Simulation summary

Calculations on orthorhombic SnZn3Zr2 [No. 69] with DFT-r2SCAN yield a partial DOS of Zr 4d states at EF per eV and Zr atom of 0.82, a partial DOS of Zn 3d states at EF per eV and Zn atom of 0.012, a partial DOS of Sn 5s states at EF per eV and Sn atom of 0.007 and a partial DOS of Sn 5p states at EF per eV and Sn atom of 0.051.
Calculations on monoclinic RuLiO3 [No. 12] with DFT-r2SCAN yield a cell volume per atom of 10.1 A^3/atom.